| compound | space group | theory | result |
|---|---|---|---|
| InCl | Cmcm | DFT-PBEsol | unit-cell volume (Z = 4) 220.5 Å³ |
| Cs₂F₆Hg | Fm3̄m, #225 | DFT (r2SCAN) | unit-cell volume (Z = 4) 753.1 Å³ |
| Nb₂S₃Se₃Ta₂ | Pm, #6 | BEEF-vdW | unit-cell volume 196.2 Å³; number of formula units Z 1 |
| Ba₂LaO₆Ta | C2/m, #12 | DFT (r2SCAN) | unit-cell volume 323.8 Å³; number of atoms in the cell 20 |